* NbHg (space group Pmma): SevenNet-l3i5 (machine-learned potential) (remark: doubtful: it relaxed to a cell whose proportions differ from the given one's by over 8%) unit cell volume (4 atoms) 77.91 Å³, volume per atom 19.48 Å³
* NdBiSbO₄I (space group I4/mmm): SevenNet-0 (machine-learned potential) unit cell volume (32 atoms) 607.9 Å³
* Ti₂CoAl₃ (space group P6₃/mmc): PET-OMat-S (machine-learned potential) unit cell volume 178.7 Å³, number of formula units Z 2
* silicon carbide (SiC) (space group P6₃/mmc): PBEsol unit cell volume 33.59 Å³, number of formula units Z 2